First-principles data

We ran DFT (r2SCAN) on TmCo2Ge2 in I4/mmm and found that its mean Bader charge on thulium atoms is 1.66 e, its mean Bader charge on cobalt atoms is -0.27 e and its mean Bader charge on germanium atoms is -0.56 e.
We ran DFT (r2SCAN) on YCo4Ga in F-43m and found that its mean Bader charge on yttrium atoms is 1.55 e, its mean Bader charge on cobalt atoms is -0.37 e and its mean Bader charge on gallium atoms is -0.09 e.
We ran r2SCAN+U+rVV10 on NiCo2O6 in Cmce, orthorhombic and found that its mean Bader charge on nickel atoms is 1.55 e, its mean Bader charge on cobalt atoms is 1.68 e and its mean Bader charge on oxygen atoms is -0.82 e.
We ran DFT (r2SCAN) on Ag3RhF8 in C222, orthorhombic and found that its mean Bader charge on silver atoms is 1.06 e, its mean Bader charge on rhodium atoms is 1.82 e and its mean Bader charge on fluorine atoms is -0.62 e.
When Sr(OH)I·4H2O in P-1, triclinic is calculated with r2SCAN+rVV10, the mean Bader charge on strontium atoms is 1.69 e, the mean Bader charge on oxygen atoms is -1.28 e, the mean Bader charge on hydrogen atoms is 0.61 e and the mean Bader charge on iodine atoms is -0.72 e.
When Fe2RhPt6 in C2/m, monoclinic is calculated with DFT (r2SCAN), the mean Bader charge on iron atoms is 0.97 e, the mean Bader charge on rhodium atoms is 0.03 e and the mean Bader charge on platinum atoms is -0.33 e.
When CaZr4S8 in R-3m is calculated with DFT (r2SCAN), the mean Bader charge on calcium atoms is 1.53 e, the mean Bader charge on zirconium atoms is 2.08 e and the mean Bader charge on sulfur atoms is -1.23 e.
When CrCo5 in Amm2, orthorhombic is calculated with DFT (r2SCAN), the mean Bader charge on chromium atoms is 0.61 e and the mean Bader charge on cobalt atoms is -0.12 e.
We ran r2SCAN+rVV10 on Ba3IrZn in P21/m, monoclinic and found that its mean Bader charge on barium atoms is 0.91 e, its mean Bader charge on iridium atoms is -1.85 e and its mean Bader charge on zinc atoms is -0.86 e.
We ran r2SCAN+rVV10 on AgCmSe2 in P-421m, tetragonal and found that its mean Bader charge on silver atoms is 0.27 e, its mean net Bader charge per curium atom is 1.77 e and its mean Bader charge on selenium atoms is -1.02 e.
We ran r2SCAN+rVV10 on CaGeSe2 in Pm, monoclinic and found that its mean Bader charge on calcium atoms is 1.50 e, its mean Bader charge on germanium atoms is 0.68 e and its mean Bader charge on selenium atoms is -1.09 e.
We ran DFT (r2SCAN) on Li2S in Pnma and found that its mean Bader charge on lithium atoms is 0.88 e and its mean Bader charge on sulfur atoms is -1.76 e.